Calculated properties

* SbO$_{2}$ in P4$_{2}$/mnm, no. 136: DFT-PBE unit cell volume (6 atoms) 87.10 Å³
* TaNb6WC4 in P3m1: DFT-r2SCAN volume of the conventional unit cell (Z = 1) 166.3 Å³, volume per atom 13.85 Å³
* MgZnGeS$_{4}$ in I$\bar{4}$, no. 82: DFT-HSE06 volume of the conventional unit cell 307.4 Å³, number of formula units Z 2
* Al$_{7}$As$_{4}$Sb$_{3}$ in R3m, no. 160: DFT (LDA) volume of the unit cell (hexagonal axes) 1044 Å³, number of atoms in the cell 42
* cubic CsPbCl3 in Pm-3m: DFT-PBE unit cell volume (5 atoms) 188.9 Å³
* TaPt6Sn in P4/mmm: DFT-r2SCAN unit cell volume 128.3 Å³, number of formula units Z 1
* BiRuO$_{3}$ in R3c, no. 161: PET-OMAD-S (machine-learned potential) volume of the conventional unit cell (hexagonal axes, 30 atoms) 352.7 Å³
* Ir$_{3}$Al$_{5}$ in P2/m, no. 10: DFT-r2SCAN unit-cell volume 127.0 Å³, number of atoms in the cell 8
* Sn$_{2}$Pt$_{3}$S$_{5}$Se$_{5}$ in P3m1, no. 156: rev-vdW-DF2 unit cell volume 322.7 Å³, number of formula units Z 1
* ordered AgBr$_{0.75}$Cl$_{0.25}$ in Pm$\bar{3}$m, no. 221: PBEsol+D3 volume of the conventional unit cell (8 atoms) 171.8 Å³, volume per atom 21.47 Å³
* CSi3 in C2/m: PET-OMat-S (machine-learned potential) cell volume 242.1 Å³, number of formula units Z 4
* IrTeF$_{7}$ in P2$_{1}$/m, no. 11: r²SCAN+rVV10 volume of the conventional unit cell (18 atoms) 288.7 Å³, volume per atom 16.04 Å³
* Cs4LuSc3O8 in P63/mmc: DFT-r2SCAN unit-cell volume 528.3 Å³, number of formula units Z 2, volume per atom 16.51 Å³
* CaYAu2Li2 in Cm: optB86b-vdW unit-cell volume 251.2 Å³, number of atoms in the cell 12
* orthorhombic InS: vdW-DF3-opt2 volume of the unit cell 188.4 Å³, number of atoms in the cell 8
* Fe$_{3}$CoPtNi in P4mm, no. 99: DFT-PBEsol unit cell volume 70.63 Å³, number of formula units Z 1
* CdZnS2 in Pm: DFT-PBEsol volume of the unit cell 350.7 Å³, number of formula units Z 4
* YCo$_{2}$B$_{2}$ in I4/mmm, no. 139: DFT-r2SCAN cell volume V 117.5 Å³, number of atoms in the cell 10, volume per atom 11.75 Å³
* In$_{2}$Al$_{4}$P$_{5}$Sb in P3m1, no. 156: DFT-PBEsol volume of the unit cell 280.7 Å³, number of atoms in the cell 12
* SiSn in P6$_{3}$mc, no. 186: TPSS volume of the unit cell 330.3 Å³, number of formula units Z 6, volume per atom 27.52 Å³
* Fe$_{6}$Co$_{4}$MnNi in C2/m, no. 12: DFT-r2SCAN unit-cell volume (Z = 2) 278.0 Å³
* fluorite-type SrCl2 in Fm-3m: DFT-r2SCAN volume of the unit cell (12 atoms) 340.8 Å³
* trigonal InGaAl₄Sb₆ in P3m1: PET-OMat-S (machine-learned potential) volume of the unit cell (12 atoms) 374.2 Å³, volume per atom 31.18 Å³
* InSbSe3 in Cmc21: DFT (LDA) unit cell volume (20 atoms) 510.7 Å³, volume per atom 25.54 Å³
* In$_{7}$AlSb$_{8}$ in F$\bar{4}$3m, no. 216: r²SCAN+rVV10 cell volume 2170 Å³, number of formula units Z 4
* KInS2 in C2: DFT-r2SCAN unit cell volume 559.2 Å³, number of atoms in the cell 16, volume per atom 34.95 Å³
* Mn$_{3}$Ru$_{3}$Sn$_{2}$ in P4mm, no. 99: PET-OMat-S (machine-learned potential) unit cell volume (8 atoms) 121.8 Å³
* BaCaSnBiO$_{6}$ in F$\bar{4}$3m, no. 216: DFT (LDA) unit cell volume (40 atoms) 574.7 Å³, volume per atom 14.37 Å³
* CuScTe$_{2}$ in R$\bar{3}$m, no. 166: DFT-PBEsol conventional cell volume (hexagonal axes) 278.1 Å³, number of atoms in the cell 12
* MnFe$_{3}$Ga$_{4}$ in P4/mmm, no. 123: DFT-PBEsol unit-cell volume (8 atoms) 94.84 Å³
* Ni$_{5}$PdSi$_{3}$ in Amm2, no. 38: HSEsol volume of the unit cell 200.7 Å³, number of formula units Z 2, volume per atom 11.15 Å³
* Ba$_{6}$Au$_{3}$AsP$_{2}$ in Immm, no. 71: SOGGA11 unit cell volume (24 atoms) 761.7 Å³, volume per atom 31.74 Å³